DFT results

## a-Zn$_{0.53}$Hf$_{0.17}$Sn$_{0.16}$In$_{0.14}$O$_{1.4}$
r2SCAN+rVV10 results
remark: a learned potential made the glass
isochoric specific heat capacity from harmonic phonons at 500 K: 0.444 J/(g K)
isochoric specific heat capacity from harmonic phonons at 600 K: 0.457 J/(g K)

## a-Ga$_{0.51}$Si$_{0.29}$W$_{0.2}$O$_{1.94}$
r2SCAN+rVV10 results
remark: a learned potential made the glass
isochoric specific heat capacity from harmonic phonons at 500 K: 0.555 J/(g K)
isochoric specific heat capacity from harmonic phonons at 600 K: 0.581 J/(g K)

## amorphous boron-nitrogen-hydrogen (57 at.% B, 38 at.% N and 5 at.% H, 3.420 g/cc)
r2SCAN+rVV10 results
remark: a learned potential made the glass; the glass is under strong stress
isochoric specific heat capacity from harmonic phonons at 500 K: 1.31 J/(g K)
isochoric specific heat capacity from harmonic phonons at 600 K: 1.50 J/(g K)

## amorphous Ga39Sn34Zn27 oxide
r2SCAN+rVV10 results
remark: a learned potential made the glass
isochoric specific heat capacity from harmonic phonons at 100 K: 0.186 J/(g K)
isochoric specific heat capacity from harmonic phonons at 150 K: 0.276 J/(g K)
isochoric specific heat capacity from harmonic phonons at 200 K: 0.346 J/(g K)
isochoric specific heat capacity from harmonic phonons at 250 K: 0.399 J/(g K)
isochoric specific heat capacity from harmonic phonons at 300 K: 0.438 J/(g K)
isochoric specific heat capacity from harmonic phonons at 400 K: 0.487 J/(g K)

## amorphous Al57Ca43 oxide
r2SCAN+rVV10 results
remark: a learned potential made the glass
isochoric specific heat capacity from harmonic phonons at 100 K: 0.283 J/(g K)
isochoric specific heat capacity from harmonic phonons at 150 K: 0.448 J/(g K)
isochoric specific heat capacity from harmonic phonons at 200 K: 0.579 J/(g K)
isochoric specific heat capacity from harmonic phonons at 250 K: 0.681 J/(g K)
isochoric specific heat capacity from harmonic phonons at 300 K: 0.759 J/(g K)
isochoric specific heat capacity from harmonic phonons at 400 K: 0.864 J/(g K)